Computed values

At the r2SCAN+rVV10 level, CuRhO₂(01-12) [R-3m]/AlAs(110) [F-43m] shows a work of separation of 2.33 J/m², a shortest distance across of 1.82 Å and an interface dipole of -0.219 eV.
At the r2SCAN+rVV10 with HSE06 band edges level, the ZnSnAs₂(110) [I-42d]/CdS(110) [F-43m] heterojunction shows a valence offset (film less substrate) of 1.43 eV and a conduction offset (film less substrate) of -0.0380 eV.
According to r2SCAN+rVV10, Fm-3m CaO(100) on Fm-3m SnTe(100) has a work of separation of 0.523 J/m², a shortest distance across of 2.13 Å and an interface dipole of -1.19 eV.
At the HSE06+SOC level, CB electrons in monoclinic WSr₂O₅ (#15) shows a highest power factor over relaxation time (300 K) of 8.6 ×10¹⁰ W/(m K² s), a highest power factor over relaxation time (600 K) of 21 ×10¹⁰ W/(m K² s) and a highest power factor over relaxation time (900 K) of 33 ×10¹⁰ W/(m K² s).
At the hybrid DFT (HSE06) level, P substituting for As in Ag3AsS4 (I-42m) (1 in 5) shows a calculated widest gap near the Fermi level of 1.667 eV and a calculated gap between filled and empty levels of 1.667 eV.
At the vdW-DF3-opt2 level, triclinic NbOIBr (#1) shows a volume of 25.3 Å³ per atom.
According to r2SCAN+rVV10 with HSE06 band edges, the CuAlSe₂(101) [I-42d]/CaNb₂O₄(100) [Pbcm] heterojunction has a valence offset (film less substrate) of -0.74 eV and a conduction offset (film less substrate) of -0.52 eV.
According to hybrid DFT (HSE06), monoclinic Tb₃CeN₄ (#13) (remark: 4f moments left out) has a sizes of the largest moments within atomic spheres (Ce) of 0.80 μB.
At the r2SCAN+rVV10 level, amorphous Hf51Zr29Lu12Ti8 oxide (remark: a learned potential made the glass) shows a harmonic heat capacity (100 K) of 0.131 J/(g K), a harmonic heat capacity (150 K) of 0.199 J/(g K), a harmonic heat capacity (200 K) of 0.253 J/(g K), a harmonic heat capacity (250 K) of 0.293 J/(g K), a harmonic heat capacity (300 K) of 0.322 J/(g K) and a harmonic heat capacity (400 K) of 0.359 J/(g K).
According to DFT (r2SCAN), InPa(BO3)2 (C2/c) has a volume of 13.5 Å³ per atom.
According to WC, cubic Mn₄TiSc (#216) (-2% isotropic strain within the (111) plane) has a density of states within about 0.2 eV of the Fermi level of 1.186 states/eV per atom, a spin polarisation near the Fermi level of 29.33 % and a largest spin moment on one atom of 0.886 μB.
According to GAM, trigonal Zn₂Cu₂ZrSr (#164) has an energy of formation of 0.04 eV per atom.
According to DFT (r2SCAN), monoclinic V₂CaCs₂O₇ (#14) has an energy of formation of -2.74 eV per atom.
According to r2SCAN+rVV10, triclinic TeSeF (#2) (T = 300 K) has a median free path (heat carriers) of 10 nm, a median speed (heat carriers) of 1.9 km/s and a median lifetime (heat carriers) of 5.2 ps.
According to DFT (r2SCAN), La2Ir3AgSb4 (P-4m2) has a states at the Fermi level of 0.43 per eV per atom.
According to hybrid DFT (HSE06), FrBiCdCl6 (P312) has a calculated least direct gap of 5.08 eV, a calculated band gap with spin-orbit coupling of 3.87 eV and a calculated least direct gap with spin-orbit coupling of 3.91 eV.
According to r2SCAN+rVV10, TlSbP2S6 (P21) (at 300 K) has a median free path (heat carriers) of 30 nm, a median speed (heat carriers) of 1.6 km/s and a median lifetime (heat carriers) of 18 ps.
According to r2SCAN+rVV10, trigonal LiGeSbTe₃ (#156) has a shear modulus of 22 GPa and a Young's modulus of 56 GPa.
According to DFT (r2SCAN), the (21-30) surface of hexagonal AlFe₃Ti₂ (#194) has a surface energy of 2.54 J/m².
At the DFT (PBEsol) level, rhombohedral Fe₁₇Y₂C₃ (#166) shows an electron phonon coupling lambda (carriers by spin, minority) of 1.07 and a transport electron phonon coupling (carriers by spin, minority) of 1.06.
According to DFT (r2SCAN), monoclinic Ti₅K₂Se₈ (#10) has a shear modulus of 36 GPa and a Young's modulus of 89 GPa.
At the r2SCAN+SOC level, the (001) surface of tetragonal AuZr₈ (#139) (thickness t = 4.2 Å) (remark: doubtful: it includes the strain energy of another functional's geometry) shows a surface energy of 1.46 J/m².
According to hybrid DFT (HSE06), tetragonal Be₂Hg₂MgS₅ (#119) (using the MgHg₂Be₂Se₅ cell parameters) has a mean distance to the nearest neighbour of 2.438 Å and a mean distance from the S site to its first shell of neighbours of 2.446 Å.
According to r2SCAN with hybrid band edges, the 4H-SiC/amorphous Zr₀.₈Ge₀.₂O₂ interface (remark: a learned potential made the glass) has a hole barrier of 2.015 eV.